When triclinic C₂H₁₀N₂Nd₂O₁₆S₄ in P-1 is calculated with r2SCAN+rVV10, the heat of formation is -1.50 eV per atom.
When rhombohedral Al₃Ca₂Ni in R-3m is calculated with r2SCAN, the ε′(633 nm) is -5.5 and the imaginary permittivity ε″ at 633 nm is 17.